Calculated properties

compound	space group	theory	magnitude of the spin contribution to the silver magnetic moment in the presence of SOC [Bohr magnetons]	total spin moment (SOC included) [μB per formula unit]
AgAu2F8	P21/c	r2SCAN meta-GGA	0.52	0.98